Gd3Si6N11 (P4bm), 155Gd Mössbauer spectrum | DFT (r2SCAN) | average isomer shift relative to the SmPd3 source: 0.55 mm/s